Simulation summary

formula	symmetry	system	theory	remark	result
BSb	F-43m, No. 216	-	vdW-DF-cx	-	E_f 0.35 eV atom⁻¹
RbTaSBr4	C2, No. 5	neutral native Rb interstitial, 28-atom cell, from the pure elements	r2SCAN+D3(BJ)-ATM	doubtful: it includes the strain energy of another functional's geometry	formation energy E_f -0.93 eV
MgFeIr2	Fm-3m, No. 225	-	r2SCAN	-	μ_0M_s 0.87 T; spin polarization at the Fermi level 51 %
In2S3	I41/amd, No. 141	-	r2SCAN	-	elastic constant C11 96.7 GPa; elastic constant C12 27.6 GPa; elastic constant C13 48.0 GPa; elastic constant C33 73.8 GPa; elastic constant C44 33.6 GPa; elastic constant C66 10.6 GPa
OsGaAl	Fdd2, No. 43	-	HSEsol	-	theoretical band gap Eg 1.23 eV
ScInTe3	Cmc21, No. 36	two-dimensional structure, 1 layer	rVV10	-	cleaving energy 0.35 J m⁻²
TaNi4Ir	F-43m	-	r2SCAN	-	magnetic transition temperature (MFA) 217 K; Curie–Weiss θ 212 K; spin-wave bandwidth 579 meV
BaEuZnS3	Cmcm, No. 63	-	r2SCAN+rVV10	-	Drude plasma energy ħΩ_p 0.64 eV; Fermi velocity vF (rms) 1.42 ×10⁵ m/s; product of resistivity and mean free path 249 ×10⁻¹⁶ Ω m²; minimum plasma energy ħω_p 0.33 eV; highest plasma frequency ωp in any direction 0.91 eV; best-axis ρλ 116 ×10⁻¹⁶ Ω m²